Calculated properties

When orthorhombic Fe5PbY12 in Immm, No. 71 is calculated with r²SCAN, the volume of the conventional unit cell is 930.2 Å³ and the number of formula units Z is 2.
We ran PET-OMat-S (machine-learned potential) on Pt5In in P-62m and found that its volume of the conventional unit cell is 98.23 Å³, its number of formula units Z is 1 and its volume per atom is 16.37 Å³.
When monoclinic B2La2O4SSe in Cm, No. 8 is calculated with r²SCAN, the volume of the conventional unit cell is 442.9 Å³, the number of formula units Z is 2 and the volume per atom is 22.14 Å³.
When MgGaAlSe2TeS in P1 is calculated with revM06, the volume of the conventional unit cell is 183.3 Å³ and the number of atoms in the cell is 7.
We ran GGA-PBEsol on tetragonal La2Mn2O3Te2 in I4/mmm, No. 139 and found that its volume of the conventional unit cell is 341.7 Å³ and its number of formula units Z is 2.
When monoclinic BaS5SrY2 in P21/m, No. 11 is calculated with r²SCAN, the volume of the conventional unit cell (72 atoms) is 1893 Å³.
When tetragonal Ge2MnPt7 in I4/mmm, No. 139 is calculated with r²SCAN, the volume of the conventional unit cell (20 atoms) is 319.2 Å³ and the volume per atom is 15.96 Å³.
We ran GGA-PBEsol on tetragonal HfInNbZn in P4mm, No. 99 and found that its volume of the conventional unit cell (Z = 1) is 72.28 Å³.
When triclinic C8H20N22O6 in P-1, No. 2 is calculated with r2SCAN+rVV10, the volume of the conventional unit cell is 486.6 Å³ and the number of formula units Z is 1.
We ran r2SCAN+D3(BJ)-ATM on monoclinic Cl6LuY in C2, No. 5 and found that its volume of the conventional unit cell is 474.3 Å³ and its number of atoms in the cell is 16.
We ran r²SCAN on orthorhombic HfRuTi in Imma, No. 74 and found that its volume of the conventional unit cell (Z = 4) is 205.1 Å³ and its volume per atom is 17.09 Å³.
When tetragonal HgINa2S in P4/mmm, No. 123 is calculated with PET-OMAD-S (machine-learned potential), the volume of the conventional unit cell (5 atoms) is 148.1 Å³.
When tetragonal Mg5STe4 in I-4, No. 82 is calculated with r²SCAN, the volume of the conventional unit cell is 624.0 Å³ and the number of atoms in the cell is 20.
When monoclinic As8CaCo3O16 in P2/m, No. 10 is calculated with r²SCAN, the volume of the conventional unit cell is 828.2 Å³ and the number of formula units Z is 2.
We ran r2SCAN+SOC on hexagonal Sc3Si2Zn4 in P-62m, No. 189 and found that its volume of the conventional unit cell (9 atoms) is 147.7 Å³.
We ran r2SCAN+D3(BJ)+SOC on orthorhombic RuTi3 in Immm, No. 71 and found that its volume of the conventional unit cell is 122.9 Å³ and its number of formula units Z is 2.
We ran r²SCAN on La4CuAg2In in R-3m and found that its volume of the conventional unit cell (hexagonal axes) is 662.2 Å³ and its number of formula units Z is 3.
When orthorhombic Cd4MgPdPtZn in Fmm2, No. 42 is calculated with GGA-PBE, the volume of the conventional unit cell is 1174 Å³, the number of formula units Z is 8 and the volume per atom is 18.35 Å³.
When orthorhombic AlGa4N8ScY2 in Amm2, No. 38 is calculated with GGA-PBEsol, the volume of the conventional unit cell is 416.4 Å³ and the number of formula units Z is 2.
When orthorhombic AgCaLaMg in Imm2, No. 44 is calculated with HSE, the volume of the conventional unit cell (Z = 2) is 232.6 Å³ and the volume per atom is 29.08 Å³.
We ran GGA-PBE on rhombohedral Al2GaN3 in R3, No. 146 and found that its volume of the conventional unit cell (hexagonal axes, Z = 6) is 396.3 Å³ and its volume per atom is 11.01 Å³.
We ran LDA on GaBP2 in R3m and found that its volume of the conventional unit cell (hexagonal axes, 12 atoms) is 184.0 Å³.
We ran HSE on orthorhombic CoHf3 in Cmcm, No. 63 and found that its volume of the conventional unit cell is 311.2 Å³, its number of formula units Z is 4 and its volume per atom is 19.45 Å³.
We ran PET-OMAD-S (machine-learned potential) on orthorhombic Al2MgPdPt2Zr3 in Amm2, No. 38 and found that its volume of the conventional unit cell (Z = 2) is 319.0 Å³.
We ran r2SCAN+rVV10 on rhombohedral CdHf2O6Sr in R3, No. 146 and found that its volume of the conventional unit cell (hexagonal axes) is 412.8 Å³ and its number of atoms in the cell is 30.
When cubic GePb in F-43m, No. 216 is calculated with CHGNet 0.3.0 (machine-learned potential), the volume of the conventional unit cell is 273.0 Å³ and the number of formula units Z is 4.
When trigonal Ga3InSe3Te in P3m1, No. 156 is calculated with PBE+D3(BJ), the volume of the conventional unit cell is 216.0 Å³ and the number of formula units Z is 1.
We ran r²SCAN on orthorhombic Ge2KLiNa2Si2 in Pnma, No. 62 and found that its volume of the conventional unit cell is 794.9 Å³ and its number of formula units Z is 4.
We ran GGA-PBEsol on hexagonal SrO (strontium monoxide) in P63/mmc, No. 194 and found that its volume of the conventional unit cell is 66.60 Å³ and its number of atoms in the cell is 4.
When cubic CuPtZr2 in Fm-3m, No. 225 is calculated with r²SCAN, the volume of the conventional unit cell (16 atoms) is 288.5 Å³.
We ran Stillinger-Weber (force field) on monoclinic S2Se3Te3Zn8 in Pm, No. 6 and found that its volume of the conventional unit cell is 388.0 Å³ and its number of formula units Z is 1.
When B2 RhTi in Pm-3m is calculated with LDA, the volume of the conventional unit cell (Z = 1) is 28.27 Å³.